Q: What does RPBE give for NbMo7 (C2/m)?
A: The unit cell volume is 261.1 Å³ and the number of atoms in the cell is 16.

Task: estimate the DFT-r2SCAN result for NaBiP2Se6 (Pc).
Answer: unit cell volume 516.2 Å³ and number of formula units Z 2